Simulation summary

At the HSE06 level, V substituting for Mo in MoPO4 in Cmcm (1 in 8) (remark: not the ground state) shows a calculated E_gap (HOMO-LUMO) of 1.887 eV, a M_tot per cell of 23 μ_B and a largest local magnetic moment (spin contribution) of 1.996 μ_B. According to r2SCAN+rVV10, Rb5Ce2GdS8 in Cm (remark: the magnetic order is undecided) has a magnetic moment per atom of 0.15 μB per atom. According to r2SCAN, CoSbS3 in Pnma has a Bader partial charge averaged over Co sites of 0.82 e, a Bader partial charge averaged over Sb sites of 1.24 e and a Bader partial charge averaged over S sites of -0.69 e. At the G₀W₀@r2SCAN level, Na5P3O10 in C2/c shows a calculated lowest direct G₀W₀ quasiparticle gap including SOC of 8.80 eV and a calculated energy of the minimum direct gap above E_g in G₀W₀ with SO coupling of 0.16 eV. According to r2SCAN + SOC, La4PdO7 in C2/m (remark: The undoped crystal's own electrons and holes change the coefficient by 10 μV/K or more up to 10¹⁸ per cm³ at 600 K and up to 10²⁰ at 900 K, and the second set's often at heavier doping and lower temperature too. Those values, of which some even have their sign reversed, hang on the gap, and on giving electrons and holes the same relaxation time. r2SCAN usually makes a gap too narrow. HSE06 gives these bands a gap of 2.17 eV) has an undoped conductivity σ divided by scattering time τ at 600 K of 0.021 ×10¹⁸ per Ω m s and an undoped conductivity σ divided by scattering time τ at 900 K of 0.32 ×10¹⁸ per Ω m s. According to r2SCAN, Mg3Rh13 in Amm2 has a V/N of 14.2 Å³ per atom. According to r2SCAN, the (101) surface of ordered Ge0.75Si0.25 in P-4m2 (GeSi termination above 2 Ge, from the bulk band edges) has a conduction band minimum below the vacuum level of 4.42 eV. At the r2SCAN level, Pd2Ga3 in P-3m1 shows a V/N of 16.2 Å³ per atom. According to r2SCAN+rVV10, from the Fermi surface, Ba4Bi2Cd2O10(O2) in Amm2 has a ⟨ħω_p⟩ of 0.91 eV. According to r2SCAN, ordered AgSe0.5S1.5 in Cc has a distance between the nearest selenium and sulfur atoms of 2.18 Å and a distance between the nearest silver and sulfur atoms of 2.51 Å. At the LDA+SOC level, Sn2Sb2Te5 in P-3m1 (remark: doubtful: the gap is so narrow that the bands may be crossed or inverted) shows a calculated direct band gap of 0.028 eV. At the r2SCAN+rVV10 level, Pnnm PtGe2(010) on P21212 As2SO6(001) (remark: this method failed a lab check: work of separation) shows an interfacial work of separation of 0.30 J/m^2. According to r2SCAN+rVV10, C10H5FO3 in P-1 has an elastic tensor component C44 of 7.3 GPa, an elastic tensor component C55 of 8.7 GPa, an elastic tensor component C66 of 14.3 GPa, an elastic tensor component C14 of 0.4 GPa, an elastic tensor component C15 of 3.4 GPa and an elastic tensor component C16 of -9.5 GPa. According to r2SCANh, Tl3AuO6 in P-1 has a calculated smallest direct band-gap energy E_g,dir of 0.78 eV, a D_calc of 11.14 g cm⁻³ and a formation energy with respect to competing phases of 24 meV per atom. At the r2SCAN level, MnPdRh2S8 in P2/m shows a magnetic moment on the manganese atom of 4.11 μ_B, a magnetic moment on the palladium atom of -0.04 μ_B and a magnetic moment on the rhodium atom of -0.40 μ_B. According to r2SCAN, Zr2V3Ir in P63/mmc has a bulk modulus of 186 GPa. At the HSEsol level, V2Pd2GeSi in Pmc21 (on the lattice of Ta2Pd2GeSi) shows a calculated VBM–CBM gap of 0.00 eV. At the BEEF-vdW level, Co2NiAl in Fm-3m (-0.8% uniaxial strain parallel to [111]) shows a near-Fermi-level density of states (DOS, window half-width ≈ 0.2 eV) of 0.813 states/eV per atom, an average Fermi velocity of 2.576 10⁵ m/s, a near-E_F spin polarization of -41.19 %, a largest local magnetic moment (spin contribution) of 1.117 μ_B, an E_strained − E_unstrained of 0.875 meV per atom and a stress along the uniaxial loading direction (positive for tension) of -2.869 GPa. According to PBEsol, Sn3NbN in Pm-3m has a bulk modulus of 108 GPa. At the r2SCAN+DMFT at 600 K with a fixed double counting level, Mn5C2 in C2/c shows a relative DMFT spectral weight of the magnetic ions at the poorer gap edge (taken as 0 for no gap or a gap set by a wide band) of 0.00 %. At the PBEsol level, ordered K0.5Rb0.5CaAs0.5Sb0.5 in P4mm shows a V/N of 36.1 Å³ per atom. According to r2SCAN, Fe3Co4Zn in P4/mmm has a spectral reflectance R(λ) at 450 nm of 55 %, a spectral reflectance R(λ) at 550 nm of 57 %, a spectral reflectance R(λ) at 633 nm of 59 % and a spectral reflectance R(λ) at 650 nm of 59 %. According to r2SCAN, Ag2SiO3 in P212121 has a heat of formation of -1.58 eV atom⁻¹. At the r2SCAN level, Zr2PtN in Cmcm shows a distance between the nearest zirconium and nitrogen atoms of 2.24 Å and a distance between the nearest zirconium and platinum atoms of 2.76 Å.